Simulation summary

crystal  space group  system  theory  cleavage energy [J/m2]
HfSeHBr  R3m  2D sheet, 2-layer  r²SCAN+D3(BJ)  0.4
Sb4STe5  Cm  sheet, 2 layers  SevenNet-0+D3(BJ) (machine-learned potential)  0.4
BSe (boron monoselenide)  Fmm2  2D sheet, 4-layer  r²SCAN+D3(BJ)  0.3
TaS2H  R3m  2D sheet, 2-layer  HSE06+D3  0.3